Simulation summary

Task: estimate the r2SCAN+rVV10 result for Ga$_4$SiC$_4$ (P6$_3$mc).
Answer: net magnetic moment per f.u. 0.00 μB

Q: What does r²SCAN give for La$_4$Pd$_3$Zn (Pmm2)?
A: The net magnetic moment per f.u. is 0.00 μB.